Simulation summary

With r²SCAN, we obtain for V5CuB6 [Amm2] a work of adhesion to MgO(001) by r2SCAN of 2.42 J/m² and a wetting ratio with MgO(001) by r2SCAN of 0.37.